With r2SCAN+rVV10 with HSE06 band edges, we obtain for a Se interstitial (Seᵢ) in ordered Mg₀.₅Zn₀.₅Se (P4̄m2, No. 115) (remark: further charges may be stable) a transition level above valence band (+2/+1) of 0.04 eV, a transition level below conduction band (+2/+1) of 2.90 eV, a transition level above valence band (+1/0) of 0.30 eV, a transition level below conduction band (+1/0) of 2.64 eV, a transition level above valence band (0/-2) of 2.82 eV and a transition level below conduction band (0/-2) of 0.12 eV.